{"formula": "orthorhombic Sn2Ru2La7", "sg": "#44", "xc": "DFT (r2SCAN)", "lanthanum 5d density of states at the Fermi energy per eV per lanthanum atom": 0.97, "lanthanum 4f density of states at the Fermi energy per eV per lanthanum atom": 0.093, "ruthenium 4d density of states at the Fermi energy per eV per ruthenium atom": 0.31, "tin 5s density of states at the Fermi energy per eV per tin atom": 0.016, "tin 5p density of states at the Fermi energy per eV per tin atom": 0.30}
{"formula": "tetragonal Bi2Ca2Ba2Se", "sg": "#139", "xc": "r2SCAN+rVV10", "electron DOS mass mde [m₀]": 0.34, "electron effective density of states (Nc) at 300 K [per cm³]": 5e+18, "energy separation to the next conduction band [eV]": 0.58, "effective mass of holes [m₀]": 0.50, "hole DOS mass mdh [m₀]": 1.4, "VB effective density of states at 300 K [per cm³]": 4.2e+19}
{"formula": "orthorhombic Sc4CaO6", "sg": "#63", "xc": "DFT (r2SCAN)", "unscreened free-carrier plasma energy ħω_p [eV]": 2.92, "lowest principal unscreened plasma frequency [eV]": 0.85, "lowest plasmon energy ħω_pl [eV]": 2.35, "optical transparency window width ΔE above the plasmon [eV]": 2.85, "plasmonic quality factor −ε1/ε2 at 633 nm": 1.8, "total solar absorptance of an opaque surface [%]": 48}
{"formula": "eta-Zn3Zr3O", "xc": "DFT (r2SCAN)", "remark": "metallic, and in good metals electrons carry most of the heat", "Pugh's ductility index (B/G)": 1.69, "longitudinal wave velocity [km/s]": 5.72, "speed of sound (transverse waves) [km/s]": 3.29, "average sound velocity [km/s]": 3.65, "Debye temperature θD [K]": 434, "minimum lattice thermal conductivity κ_min [W/(m K)]": 1.1}
{"formula": "monoclinic CeLiKSe3", "sg": "#11", "xc": "r2SCAN+rVV10", "volume [A^3/atom]": 28}
{"formula": "CaYFeO4", "sg": "Cmc21", "case": "(131) surface", "xc": "r2SCAN+U", "specific surface energy [J/m^2]": 1.1}
{"formula": "orthorhombic Cs3BO3", "sg": "#55", "xc": "DFT (r2SCAN)", "enthalpy of formation [eV atom⁻¹]": -2.0}
{"formula": "orthorhombic Fe3La2CaC6", "sg": "#38", "case": "u: 7.8, j: 0.92, double counting: fixed, bands: r2scan, kelvin: 600", "xc": "r2SCAN+DMFT at 600 K with U = 7.8 eV, J = 0.92 eV and a fixed double counting", "relative DMFT spectral weight of the magnetic ions at the poorer gap edge (taken as 0 for no gap or a gap set by a wide band) [%]": 0.00}
{"formula": "orthorhombic IrFe5", "sg": "#65", "xc": "DFT (r2SCAN)", "NN Fe–Fe separation [Å]": 2.49, "minimum Fe–Ir interatomic distance [Å]": 2.53}
{"formula": "NaHg2AlF8", "sg": "C2/m", "xc": "DFT (r2SCAN)", "Hg 5d PDOS per atom integrated over occupied states": 9.9, "mercury 5d band centre (filled states only, valence band top at zero) [eV]": -3.63, "Al 3p PDOS per atom integrated over occupied states": 0.5, "aluminum 3p band centre (filled states only, valence band top at zero) [eV]": -3.67, "F 2p PDOS per atom integrated over occupied states": 5.7, "fluorine 2p band centre (filled states only, valence band top at zero) [eV]": -2.46}
{"formula": "cubic K3P6N11", "sg": "#213", "case": "silver at the potassium position, crystallographic site 4a located at 0.38, 0.38, 0.38", "xc": "r2SCAN with HSE06 band edges", "0–0 transition energy for hole capture starting from charge state -1 [eV]": 3.71, "structural relaxation energy after a defect of charge -1 captures a hole [eV]": 1.30, "PL peak position for radiative hole capture by the -1 charge state [eV]": 2.42, "emission FWHM at 300 K for hole capture in charge state -1 [eV]": 0.66}
{"formula": "hexagonal AlCu2Ag", "sg": "#187", "xc": "DFT-PBEsol", "calculated band gap Eg [eV]": 0.0}
{"formula": "interface between Au(001) and K-terminated KMgF3(001)", "xc": "r2SCAN+rVV10 with HSE06 band edges", "ΦBn [eV]": 5.69}
{"formula": "orthorhombic MnCrP2", "sg": "#26", "xc": "DFT (r2SCAN)", "enthalpy of formation [eV atom⁻¹]": -0.5}
{"formula": "rhombohedral Cd4CeSr2Ba2LiAs7", "sg": "#160", "xc": "DFT (r2SCAN)", "shear modulus [GPa]": 31, "elastic modulus [GPa]": 77}
{"formula": "Zr12PtC8Bi8", "sg": "R-3m", "case": "(0001) surface, another cut", "xc": "DFT (r2SCAN)", "specific surface energy [J/m^2]": 0.4}